Simulation summary

FeCoB (space group Pnma, no. 62) | r²SCAN | E_above_hull 61 meV/atom | cohesive energy 5.39 eV atom⁻¹ | total DOS at the Fermi energy 0.42 per eV per atom | bare electronic specific heat coefficient γ 3.00 mJ/(mol K²) | D<sub>calc</sub> 7.68 g/cc
Ta<sub>4</sub>Nb<sub>5</sub>Au (space group P4/mmm, no. 123) | r²SCAN | E_above_hull 47 meV/atom | cohesive energy 6.76 eV atom⁻¹ | total DOS at the Fermi energy 1.06 per eV per atom | bare electronic specific heat coefficient γ 25.0 mJ/(mol K²) | D<sub>calc</sub> 12.8 g/cc | ΔH<sub>f</sub> (incl. SOC) -0.034 eV atom⁻¹
BiSc2IrO8 (space group Cmmm) | r²SCAN | phonon entropy S<sub>ph</sub>(50 K) 12 J/(mol K) | phonon entropy S<sub>ph</sub>(100 K) 49 J/(mol K) | phonon entropy S<sub>ph</sub>(200 K) 139 J/(mol K) | phonon entropy S<sub>ph</sub>(298 K) 221 J/(mol K) | phonon entropy S<sub>ph</sub>(600 K) 400 J/(mol K) | phonon entropy S<sub>ph</sub>(1000 K) 546 J/(mol K)
Sc4RhCo2Hg (space group R-3m), +1.2% biaxial strain in the (0001) plane | PBEsol+DMFT | electronic specific heat coefficient 16.736 mJ/(mol K²)
SmPtSi (space group I4<sub>1</sub>md, no. 109) | r²SCAN (remark: 4f levels left out) | E_above_hull 0.0 meV/atom | total DOS at the Fermi energy 0.62 per eV per atom | bare electronic specific heat coefficient γ 4.35 mJ/(mol K²) | D<sub>calc</sub> 9.96 g/cc | ΔH<sub>f</sub> (incl. SOC) -1.252 eV atom⁻¹
U<sub>4</sub>Tc<sub>7</sub>Ge<sub>6</sub> (space group Im-3m, no. 229) | r²SCAN | E_above_hull 0.0 meV/atom | cohesive energy 5.71 eV atom⁻¹ | total DOS at the Fermi energy 0.50 per eV per atom | bare electronic specific heat coefficient γ 20.1 mJ/(mol K²) | D<sub>calc</sub> 11.95 g/cc | ΔH<sub>f</sub> (incl. SOC) -0.524 eV atom⁻¹
HfNbAg (space group P4/nmm, no. 129) | PBEsol+DMFT | electronic specific heat coefficient 5.763 mJ/(mol K²)
CaLa<sub>2</sub>SiN (space group P4/mmm, no. 123) | r²SCAN | E_above_hull 45 meV/atom | cohesive energy 4.83 eV atom⁻¹ | total DOS at the Fermi energy 0.43 per eV per atom | bare electronic specific heat coefficient γ 5.05 mJ/(mol K²) | D<sub>calc</sub> 4.95 g/cc
Ta<sub>2</sub>MoCo(110) surface (space group P4/mmm, no. 123), 4.5 Å thick film | PBEsol+DMFT | electronic specific heat coefficient 10.156 mJ/(mol K²)
Sc<sub>2</sub>Te<sub>2</sub>Se (space group R-3m, no. 166) | r2SCAN+rVV10, harmonic, at constant volume | lattice specific heat at 298 K in the harmonic approximation (r2SCAN) 119.0 J/(mol K)
ScPtAu2 (space group I4/mmm) | r²SCAN | E_above_hull 47 meV/atom | cohesive energy 4.93 eV atom⁻¹ | total DOS at the Fermi energy 0.41 per eV per atom | bare electronic specific heat coefficient γ 3.84 mJ/(mol K²) | D<sub>calc</sub> 15.42 g/cc | ΔH<sub>f</sub> (incl. SOC) -0.794 eV atom⁻¹
Ta<sub>3</sub>FeRu<sub>2</sub> (space group Cmmm, no. 65) | r²SCAN | E_above_hull 23 meV/atom | cohesive energy 7.15 eV atom⁻¹ | total DOS at the Fermi energy 0.41 per eV per atom | bare electronic specific heat coefficient γ 5.76 mJ/(mol K²) | D<sub>calc</sub> 14.44 g/cc | ΔH<sub>f</sub> (incl. SOC) -0.311 eV atom⁻¹